{"compound": "Sr2Fe3As2O2", "space_group": "I4/mmm", "method": "r2SCAN", "highest magnetic moment on any atom [μB]": 3.32, "magnetization [T]": 0.00, "energy of the lowest non-ferromagnetic order relative to the ferromagnetic state [meV per magnetic atom]": -210.5}
{"compound": "Rb2KHfOF5", "space_group": "I4mm", "method": "r2SCAN", "calculated energy gap [eV]": 5.1}
{"compound": "ZrPdCuZn", "space_group": "F-43m", "method": "r2SCAN", "Zr 4d PDOS per atom integrated over occupied states": 3.3, "Zr 4d-band center vs. E_F (occupied states) [eV]": -2.44, "Pd 4d PDOS per atom integrated over occupied states": 9.3, "Pd 4d-band center vs. E_F (occupied states) [eV]": -3.65, "Cu 3d PDOS per atom integrated over occupied states": 9.7, "Cu 3d-band center vs. E_F (occupied states) [eV]": -3.27}
{"compound": "SrRhSi3", "space_group": "I4mm", "method": "r2SCAN", "⟨V_Bader⟩(Sr) [Å^3]": 16.9, "⟨V_Bader⟩(Rh) [Å^3]": 22.0, "⟨V_Bader⟩(Si) [Å^3]": 17.2}
{"compound": "Mn5O8", "space_group": "C2/m", "system": "ion: Cu, by: interstitial, directions: 3", "method": "HSE06 (on a learned potential's structures, which DFT didn't relax again where its forces were small, with any size correction from that potential's own relaxations, and in HSE06's lattice)", "HSE06 copper interstitial migration energy for three-dimensional diffusion [eV]": 0.89}
{"compound": "BaAs2O6", "space_group": "C2/c", "method": "r2SCAN", "O 2p PDOS per atom integrated over occupied states": 5.0, "VBM-referenced center of mass of the occupied O 2p partial DOS [eV]": -2.39}
{"compound": "Hf2ON2", "space_group": "I4/mmm", "method": "r2SCAN", "temperature coefficient of the band gap at room temperature [meV/K]": -0.30, "zero-point renormalisation (ZPR) of E_g [meV]": -245, "band gap renormalization at room temperature [meV]": -295, "band gap shift ΔE_g at room temperature relative to 0 K [meV]": -50, "directionally averaged high-frequency permittivity": 4.90}
{"compound": "SrP3", "space_group": "C2/m", "system": "at 300 kelvin", "method": "r2SCAN", "cubic anharmonic force as a percentage of the harmonic force at classical thermal displacements": 18, "% of heat-carrying phonon scattering from 4ph processes": 9, "percentage of lattice thermal conductivity from wave-like tunnelling": 5}